First-principles data

1. MoAu7 in Im-3m, No. 229: GGA-PBE (remark: another spin order may be lower) magnetic moment 3.8 μB per formula unit
2. TcP2O7 in P21, No. 4: r²SCAN magnetic moment 0.00 μB per formula unit
3. Rb3Pb2USe6 in C2/m, No. 12: r2SCAN+rVV10 magnetic moment 0.00 μB per formula unit
4. NiZnAl2 in Fm-3m, No. 225: r²SCAN magnetic moment 0.00 μB per formula unit
5. CaIrGa in Pnma: GGA-PBE magnetic moment 0.00 μB per formula unit
6. VRuCoAl in P4mm, No. 99: mBEEF (remark: another spin order may be lower) magnetic moment 1.14 μB per formula unit
7. Pt3SnBi2 in Cmcm, No. 63: r²SCAN magnetic moment 0.00 μB per formula unit
8. Co6Cu2AgAl6 in Fmmm: BEEF-vdW (remark: another spin order may be lower) magnetic moment 6.99 μB per formula unit